DFT results

Within PBEsol, cubic Ti₂CoS₄ (Fd3̄m) (remark: the magnetic order is undecided) is found to have a magnetic moment of 1.10 μB per formula unit.

rhombohedral Ni₄SrO₈ (R3̄m) was studied in HSE06, where its net magnetic moment per formula unit equals 0.00 μB.

Within PBE, hexagonal Rb₂GeF₆ (P6₃mc) is found to have a total magnetic moment per formula unit of 0.00 μB.

Within r²SCAN, orthorhombic CuAg₂AsS₄ (Pmn2₁) is found to have a total magnetic moment of 0.00 μB/formula unit.

tetragonal Pt₂NdGe₂ (I4/mmm) was studied in PBEsol (remark: other calculations of this phase find no net moment), where its magnetic moment equals 3.53 μB per formula unit.

Within r²SCAN, tetragonal Mo₂BaGe₂ (I4/mmm) is found to have a net moment of 0.00 μB/formula unit.

orthorhombic NbVTaTiO₈ (Pmm2) was studied in optB88-vdW (remark: another spin order may be lower), where its magnetic moment per formula unit equals 2.52 μB.

Within r²SCAN, monoclinic Ni₃SrSb₂ (C2/m) (remark: the magnetic order is undecided) is found to have a total magnetic moment of 0.00 μB/formula unit.

Within r2SCAN+U, monoclinic Fe₁₄Ca₄O₂₅ (C2) is found to have a net magnetic moment of 20.00 μB per formula unit.

Within r²SCAN, tetragonal PtMn₃As₂ (I4̄2d) is found to have a net magnetic moment per formula unit of 5.01 μB.

Within PBE+U, Sr2GdBiO6 (P21/c) (remark: other calculations of this phase find no net moment) is found to have a magnetic moment of 7.0 μB per formula unit.

ScInS3 (C2/m) was studied in r2SCAN+rVV10, where its net moment equals 0.00 μB/formula unit.